compound  symmetry  method  G-modulus [GPa]  modulus of elasticity [GPa]
Zr2Ni3Al5  Cmc2_1, no. 36  r²SCAN  73  186